[r2SCAN] SrCuGaAl (R3m): Vzz at the Al nucleus = 2.33 ×10²¹ V/m², EFG asymmetry (Al) = 0.00, absolute value of eQV_zz/h at the aluminum nucleus = 8.25 MHz, highest zero-field quadrupole resonance frequency of the Al nuclei = 2.47 MHz
[r2SCAN] Ni₃VSe₃S (R3m): Vzz at the Ni nucleus = 1.91 ×10²¹ V/m², EFG asymmetry (Ni) = 0.30, absolute value of eQV_zz/h at the nickel nucleus = 7.48 MHz, highest zero-field quadrupole resonance frequency of the Ni nuclei = 3.79 MHz, Vzz at the V nucleus = -0.71 ×10²¹ V/m², EFG asymmetry (V) = 0.00